First-principles data

zinc-blende boron nitride was studied in PBE+D3(BJ), where its unit-cell volume (Z = 4) equals 46.84 Å³ and its volume per atom equals 5.855 Å³.
Within revTPSS, ZrBeSi in P63/mmc, No. 194 is found to have a cell volume V (6 atoms) of 85.97 Å³ and a volume per atom of 14.33 Å³.
Within r²SCAN+rVV10, PtTe2 in P-3m1 is found to have a volume of the conventional unit cell of 74.97 Å³ and a number of atoms in the cell of 3.
Within r²SCAN, NbRu2Co in Pmm2 is found to have a cell volume V (Z = 2) of 109.0 Å³.
CoNi3 in P4/mmm was studied in SevenNet-0 (machine-learned potential), where its unit cell volume equals 43.77 Å³, its number of formula units Z equals 1 and its volume per atom equals 10.94 Å³.
cobalt monoaluminide (CoAl) in P4/mmm, No. 123 was studied in GGA-PBEsol, where its unit cell volume equals 22.49 Å³, its number of formula units Z equals 1 and its volume per atom equals 11.24 Å³.
Within HSE06, ilmenite-type zinc metasilicate is found to have a conventional cell volume (hexagonal axes) of 269.1 Å³, a number of atoms in the cell of 30 and a volume per atom of 8.970 Å³.
Sc2Fe3Ir in R-3m was studied in SevenNet-l3i5 (machine-learned potential), where its unit cell volume (hexagonal axes) equals 265.3 Å³ and its number of atoms in the cell equals 18.
Ni5InP in P4/mmm, No. 123 was studied in GGA-PBEsol, where its cell volume (7 atoms) equals 84.08 Å³.
FeCo3Ni4 in Immm, No. 71 was studied in GGA-PBEsol, where its unit cell volume (16 atoms) equals 167.4 Å³.
Within r²SCAN, Ga2AlAs3 in Cmc21, No. 36 is found to have a conventional cell volume (24 atoms) of 547.6 Å³ and a volume per atom of 22.82 Å³.
Within r²SCAN+rVV10, pyrite-type PtBi2 in Pa-3 is found to have a volume of the conventional unit cell (12 atoms) of 305.4 Å³.
tritin tetraoxide (Sn3O4) in P42/mbc, No. 135 was studied in HSE06, where its volume of the unit cell (28 atoms) equals 470.1 Å³ and its volume per atom equals 16.79 Å³.
IrNiCuAl in F-43m, No. 216 was studied in GGA-PBEsol, where its unit cell volume (16 atoms) equals 196.3 Å³ and its volume per atom equals 12.27 Å³.
Pb4SSeTe2 in P4mm, No. 99 was studied in HSE06, where its conventional cell volume equals 251.7 Å³, its number of formula units Z equals 1 and its volume per atom equals 31.47 Å³.
CuCrTe2 in P-3m1, No. 164 was studied in GGA-PBEsol, where its unit cell volume equals 82.20 Å³, its number of formula units Z equals 1 and its volume per atom equals 20.55 Å³.
Within r²SCAN, PtZn in Pm-3m, No. 221 is found to have a unit cell volume of 28.26 Å³, a number of formula units Z of 1 and a volume per atom of 14.13 Å³.
Within r²SCAN, LuYS2 in P4/mmm, No. 123 is found to have a unit cell volume (Z = 1) of 80.76 Å³.
Within MACE-MPA-0 (machine-learned potential), Au3CdPb in P3m1 is found to have a cell volume of 115.5 Å³ and a number of atoms in the cell of 5.
Th2Pd2Sn in Cmmm, No. 65 was studied in r²SCAN, where its unit-cell volume equals 242.3 Å³ and its number of atoms in the cell equals 10.
Within GGA-PBE, Pb2CGe in P-4m2 is found to have a unit cell volume (Z = 1) of 104.3 Å³.
Within GGA-PBEsol, CuPt2Si in C2/m, No. 12 is found to have a unit cell volume of 215.3 Å³, a number of formula units Z of 4 and a volume per atom of 13.46 Å³.
Within r²SCAN, W2ReCo in P42/mmc, No. 131 is found to have a volume of the unit cell of 115.0 Å³, a number of formula units Z of 2 and a volume per atom of 14.37 Å³.
Within r²SCAN, Tm4ZrN5 in I4/m, No. 87 is found to have a unit cell volume of 264.6 Å³ and a number of formula units Z of 2.
Within r²SCAN, LaNiO3 in R-3c, No. 167 is found to have a conventional cell volume (hexagonal axes, Z = 6) of 337.8 Å³ and a volume per atom of 11.26 Å³.
Within HISS, CuGaSeTe in Cc, No. 9 is found to have a conventional cell volume of 391.1 Å³ and a number of atoms in the cell of 16.
Within GGA-PBE, B20 ruthenium monosilicide is found to have a cell volume (Z = 4) of 106.5 Å³.
Within MACE-MPA-0 (machine-learned potential), Ta2Nb3VN6 in P3, No. 143 is found to have a cell volume (Z = 1) of 133.4 Å³.
La3Ag3Al2 in P4/mmm, No. 123 was studied in r²SCAN, where its unit cell volume equals 199.4 Å³ and its number of formula units Z equals 1.
ZnAl2Te3Se in P1 was studied in r²SCAN+rVV10, where its conventional cell volume equals 201.2 Å³, its number of atoms in the cell equals 7 and its volume per atom equals 28.75 Å³.
Within r²SCAN, Ca3Pd7B2 in R-3m, No. 166 is found to have a unit cell volume (hexagonal axes) of 596.2 Å³ and a number of formula units Z of 3.
Within r²SCAN, K2TlSbI6 in R3, No. 146 is found to have a conventional cell volume (hexagonal axes, 30 atoms) of 1415 Å³.